DFT results

trigonal Ba3HfZrTiO9 in P3m1, #156 / r²SCAN / relative permittivity εr (electronic contribution, averaged over directions) 4.847 / n_avg (long-wavelength limit, mean over directions) 2.202 / linear birefringence (e-ray index minus o-ray index) -0.003
matlockite-type BaBrF in P4/nmm / r2SCAN+rVV10 / minimum barium–fluorine bond distance d_min 2.66 Å / minimum barium–bromine bond distance d_min 3.39 Å
tetragonal Zn2SnS4 in I-42m, #121 / r2SCAN+rVV10 / G-modulus 26 GPa / elastic modulus 64 GPa
hexagonal YPt4In4 in P63/mmc, #194 / r²SCAN / maximum phonon frequency 189 1/cm / average phonon frequency 113 1/cm / Debye temperature θD from the average phonon frequency 217 K / width of the widest forbidden frequency range between phonon bands 0 1/cm / zero-point vibrational energy (ZPVE) 21.0 meV per atom / cv at 298 K 0.164 J/g·K
Y2Ge2O7 in P43212, electrons / r2SCAN with spin–orbit coupling / Seebeck coefficient (1e+18 cm⁻³ doping, 600 K) -489 μV/K / Seebeck coefficient (1e+19 cm⁻³ doping, 600 K) -294 μV/K / Seebeck coefficient (1e+20 cm⁻³ doping, 600 K) -123 μV/K
UTiNb2O10 in Fddd / r²SCAN / mh* along c 3.9 mₑ / hole effective mass along a 5.9 mₑ / hole mass along the b-axis 8.0 mₑ
trigonal CsRbTiF6 in P312, #149 / r²SCAN / principal EFG component Vzz at the Cs site 1.04 ×10²¹ V/m² / cesium electric field gradient (EFG) asymmetry parameter 0.00 / absolute value of eQV_zz/h at the cesium nucleus 0.086 MHz / frequency of the uppermost Cs NQR line 0.018 MHz / principal EFG component Vzz at the Rb site 6.71 ×10²¹ V/m² / rubidium electric field gradient (EFG) asymmetry parameter 0.00
tetragonal Y5Ru2Sn in I4/mcm, #140 / r²SCAN / bulk elastic modulus 64 GPa
orthorhombic NiAu14In in Amm2, #38 / r²SCAN / indium 5p occupation number per atom 2.5 / occupied In 5p band centre relative to EF -4.46 eV
orthorhombic Nb4Au in Fmmm, #69 / r²SCAN / volume per atom 17.8 Å³ per atom
1H-CaAlSi in P-6m2 / r²SCAN / Tc (μ* = 0.10) 6.4 K / Tc (μ* = 0.16) 4.0 K
triclinic V3O5F in P-1, #2 / r2SCAN+U / mean Bader charge on vanadium atoms 2.16 e / mean Bader charge on oxygen atoms -1.14 e / mean Bader charge on fluorine atoms -0.77 e
monoclinic Li2CrVO4 in C2/m, #12 / r2SCAN+U / on-site magnetic moment m_Cr 2.40 μ_B / on-site magnetic moment m_V -1.49 μ_B
trigonal ScZr2N3 in P-3m1, #164 / r²SCAN / theoretical density 6.30 g/cm3 / signed distance to the hull of all other phases (positive above) 12 meV per atom / atomization energy per atom 7.00 eV/atom / total density of states (TDOS) at EF 0.26 per eV per atom
orthorhombic In4Se3 in Pnnm, #58, electrons as charge carriers / HSE06 with spin–orbit coupling / Seebeck coefficient (1e+18 cm⁻³ doping, 600 K) -372 μV/K / Seebeck coefficient (1e+19 cm⁻³ doping, 600 K) -189 μV/K / Seebeck coefficient (1e+20 cm⁻³ doping, 600 K) -90 μV/K
orthorhombic Au3InBi2 in Cmcm, #63 / r²SCAN / volume per atom 24.7 Å³ per atom
monoclinic KRe2O4F7 in P2/c, #13 / HSE / theoretical E_gap 4.80 eV
tetragonal CaNb2Ru3 in P4/mmm, #123 / r²SCAN / partial DOS of Ca 3d states at EF per eV and Ca atom 0.15 / partial DOS of Nb 4d states at EF per eV and Nb atom 0.29 / partial DOS of Ru 4d states at EF per eV and Ru atom 0.33
tetragonal Ta3Pd2 in I4/mmm, #139, neutral Pd vacancy (VPd), 25-atom host supercell, Pd-rich regime / r2SCAN-L (remark: doubtful: it includes the strain energy of another functional's geometry) / formation energy 2.02 eV
I-42d AgAlTe2(110) on I-42d CdSnAs2(110) / r2SCAN+rVV10 with dielectric-dependent hybrid r2SCAN band edges (remark: not checked against measurements) / band offset VBM(AgAlTe2) − VBM(CdSnAs2) -0.37 eV / band offset CBM(AgAlTe2) − CBM(CdSnAs2) 1.72 eV
monoclinic LiSr2PuO6 in P21/c, #14 / r²SCAN / E_f -2.82 eV/atom
monoclinic KTlS in P21/m, #11, (102) facet / r2SCAN+rVV10 / specific surface energy 0.36 J/m^2
monoclinic TiPd2Au4 in C2/m, #12, Sc on the Ti site (ScTi), substituted fraction x = 1/4 / MS-PBEl / DOS near EF (about ±0.4 eV) 0.487 states/eV per atom
orthorhombic Zr6O11 in Pmm2, #25 / r²SCAN / G-modulus 58.0 GPa / elastic modulus 156 GPa / ν 0.35 / theoretical density 5.95 g/cm3 / B 168 GPa / A^U 7.7